Simulation summary

Calculations on PrOBr in P4/nmm with DFT (r2SCAN) yield a Vzz(O) of 0.34 ×10²¹ V/m², an asymmetry parameter of the electric field gradient at O of 0.00, a magnitude of CQ(O) of 0.208 MHz, an O NQR frequency ν_NQR (highest line) of 0.062 MHz, a Vzz(Br) of -4.27 ×10²¹ V/m² and an asymmetry parameter of the electric field gradient at Br of 0.00.
With DFT (r2SCAN), we obtain for tetragonal V2FeNi in P4/mmm, no. 123 a Vzz(V) of -0.53 ×10²¹ V/m², an asymmetry parameter of the electric field gradient at V of 0.57, a magnitude of CQ(V) of 0.672 MHz, a V NQR frequency ν_NQR (highest line) of 0.139 MHz, a Vzz(Fe) of -0.89 ×10²¹ V/m² and an asymmetry parameter of the electric field gradient at Fe of 0.00.
With DFT (r2SCAN), we obtain for Ti3PtC in Imma a Vzz(C) of -0.18 ×10²¹ V/m² and an asymmetry parameter of the electric field gradient at C of 0.59.
With DFT (r2SCAN), we obtain for EuNbO3 in Imma a Vzz(Eu) of -6.30 ×10²¹ V/m², an asymmetry parameter of the electric field gradient at Eu of 0.48, a magnitude of CQ(Eu) of 137 MHz, a Eu NQR frequency ν_NQR (highest line) of 39.6 MHz, a Vzz(Nb) of -0.64 ×10²¹ V/m² and an asymmetry parameter of the electric field gradient at Nb of 0.23.